First-principles data

tetragonal lanthanum iron carbide (LaFe2C2) [I4/mmm], biaxial ε_∥ = +1.5%, (001) plane | PBEsol+DMFT | Sommerfeld coefficient γ 7.825 mJ/(mol K²)
amorphous 61SiO2–22Al2O3–17.1TiO2 (mol%) | r2SCAN+rVV10 (remark: a learned potential made the glass) | vibrational entropy at 300 K 1.74 k_B per atom | zero-point vibrational energy 95.8 meV/atom
orthorhombic intermetallic Ni14ZnAl [Amm2] | DFT (r2SCAN) | E_hull 54 meV/atom | atomisation energy per atom 4.47 eV per atom | N(E_F) 1.01 per eV per atom | band value of the electronic specific heat coefficient 38.2 mJ/(mol K²) | mass per unit volume 8.80 g/cm3
orthorhombic copper chromium hafnium sulfide (Cu2Cr3HfS8) [Pmna] | DFT (r2SCAN) | E_hull 0.0 meV/atom | atomisation energy per atom 4.52 eV per atom | N(E_F) 0.32 per eV per atom | band value of the electronic specific heat coefficient 10.6 mJ/(mol K²) | mass per unit volume 4.78 g/cm3 | ΔH_f (incl. SOC) -1.071 eV per atom
trigonal intermetallic Tm2Rh3In [P-3m1] | ab initio molecular dynamics (r2SCAN, at a learned potential's melting point) | latent heat of fusion (AIMD) 166.8 kJ/mol | volume expansion on melting ΔV/V_s 9.0 % | solid-phase volume V_s at the calculated T_m (AIMD) 19.11 Å³/atom | AIMD liquid density at the calculated melting point 10.11 g/cm3 | mean self-diffusion coefficient D of the liquid at the calculated melting temperature from ab initio molecular dynamics 1.0 10⁻⁵ cm²/s | electronic DOS at E_F of the melt from ab initio molecular dynamics at the calculated melting temperature 0.61 per eV and atom
monoclinic intermetallic Co2Cu5Ni5 [C2/m] | PBEsol+DMFT | Sommerfeld coefficient γ 200.6 mJ/(mol K²)
Y5Mg24 [I-43m] | DFT (r2SCAN) | constant-volume heat capacity (Cv, 50 K) 188 J/(mol K) | constant-volume heat capacity (Cv, 100 K) 455 J/(mol K) | constant-volume heat capacity (Cv, 200 K) 635 J/(mol K) | constant-volume heat capacity (Cv, 298 K) 682 J/(mol K) | constant-volume heat capacity (Cv, 600 K) 713 J/(mol K) | constant-volume heat capacity (Cv, 1000 K) 719 J/(mol K)
cubic intermetallic ZrFeRhGa [F-43m], (1 1 0) surface, 4.3 Å thick film | PBEsol+DMFT | Sommerfeld coefficient γ 30.032 mJ/(mol K²)